First-principles data

[the bands' velocities (r²SCAN, with PBEsol's spin-orbit correction)] MgHfH4 (space group P63mc): ω_p (r2SCAN + SOC correction, if any) = 4.44 eV